According to r2SCAN, In4CuLi [I422, No. 97] has a cell volume of 245.2 Å³ and a number of atoms in the cell of 12.

At the MACE-MPA-0 (machine-learned potential) level, Sn3NiRh4Sr2 [P-4m2, No. 115] shows a unit cell volume of 215.3 Å³, a number of formula units Z of 1 and a volume per atom of 21.53 Å³.

At the r2SCAN level, CuNi2Ti [Pmmn, No. 59] shows a volume of the unit cell of 94.35 Å³ and a number of atoms in the cell of 8.

According to HSE06, AgLi3S2 [Ibam, No. 72] has a conventional cell volume of 414.2 Å³ and a number of atoms in the cell of 24.